{"compound": "orthorhombic HfSnO4", "space_group": "Pmn21", "method": "PBE", "cell volume (12 atoms) [Å³]": 151.9}
{"compound": "hexagonal CrTi6C4Si", "space_group": "P-6m2", "method": "PET-OMat-S (machine-learned potential)", "cell volume (12 atoms) [Å³]": 145.1, "volume per atom [Å³]": 12.09}
{"compound": "tetragonal Ti2NbSi2", "space_group": "P4/mbm", "method": "HSE06", "cell volume [Å³]": 151.8, "number of formula units Z": 2, "volume per atom [Å³]": 15.18}
{"compound": "monoclinic InAlGa3Sb5", "space_group": "Pm", "method": "CHGNet 0.3.0 (machine-learned potential)", "cell volume [Å³]": 623.2, "number of atoms in the cell": 20}
{"compound": "rock-salt CaS", "method": "r²SCAN+rVV10", "cell volume [Å³]": 182.6, "number of formula units Z": 4}
{"compound": "trigonal TaW3S7Te", "space_group": "P3m1", "method": "rev-vdW-DF2", "cell volume [Å³]": 229.5, "number of atoms in the cell": 12}
{"compound": "MnS2", "space_group": "Pa-3", "method": "SevenNet-l3i5 (machine-learned potential)", "cell volume [Å³]": 167.6, "number of formula units Z": 4}
{"compound": "Pb3Zr2SnO9", "space_group": "P3m1", "method": "PBEsol", "cell volume [Å³]": 213.9, "number of atoms in the cell": 15}
{"compound": "Rb2PdC2", "space_group": "P-3m1", "method": "PET-OMat-S+D3(BJ) (machine-learned potential)", "cell volume [Å³]": 131.2, "number of atoms in the cell": 5}
{"compound": "antipolar orthorhombic ZrO2", "method": "r²SCAN+rVV10", "cell volume [Å³]": 269.3, "number of atoms in the cell": 24}
{"compound": "trigonal Cd2Zn2SSe3", "space_group": "P3m1", "method": "PBEsol", "cell volume [Å³]": 194.5, "number of formula units Z": 1, "volume per atom [Å³]": 24.32}
{"compound": "orthorhombic AgLiTa2S6", "space_group": "Cmmm", "method": "r²SCAN", "cell volume (Z = 2) [Å³]": 401.8, "volume per atom [Å³]": 20.09}
{"compound": "Na2CoSiO4", "space_group": "C2/m", "method": "PBE", "cell volume [Å³]": 158.6, "number of atoms in the cell": 16, "volume per atom [Å³]": 9.914}
{"compound": "monoclinic MgGaAlSe2S2", "space_group": "C2", "method": "LDA", "cell volume (14 atoms) [Å³]": 315.6}
{"compound": "rhombohedral Fr4CaP2", "space_group": "R-3m", "method": "r²SCAN", "cell volume (hexagonal axes) [Å³]": 1124, "number of formula units Z": 3}
{"compound": "rhombohedral ScSbSe2Te", "space_group": "R3m", "method": "r²SCAN+D3(BJ)", "cell volume (hexagonal axes, 15 atoms) [Å³]": 407.0}
{"compound": "Heusler TiFe2Sn", "method": "HISS", "cell volume [Å³]": 209.3, "number of atoms in the cell": 16}
{"compound": "trigonal KNa11Rh6F36", "space_group": "P3", "method": "r²SCAN", "cell volume [Å³]": 704.2, "number of formula units Z": 1, "volume per atom [Å³]": 13.04}
{"compound": "cubic perovskite CaSnO3", "space_group": "Pm-3m", "method": "PBE", "cell volume [Å³]": 67.20, "number of formula units Z": 1}
{"compound": "hexagonal BaH2", "method": "PBEsol", "cell volume (6 atoms) [Å³]": 97.26, "volume per atom [Å³]": 16.21}
{"compound": "trigonal Hf4TiNbN6", "space_group": "P3m1", "method": "PET-OMat-S (machine-learned potential)", "cell volume (Z = 1) [Å³]": 134.9}
{"compound": "trigonal GaAlP2", "space_group": "P3m1", "method": "PBE", "cell volume [Å³]": 83.46, "number of atoms in the cell": 4}
{"compound": "rhombohedral CdGaSbSe", "space_group": "R3m", "method": "r²SCAN+rVV10", "cell volume (hexagonal axes) [Å³]": 341.0, "number of formula units Z": 3}
{"compound": "orthorhombic ZrTi", "space_group": "Pmma", "method": "r²SCAN", "cell volume [Å³]": 81.52, "number of atoms in the cell": 4, "volume per atom [Å³]": 20.38}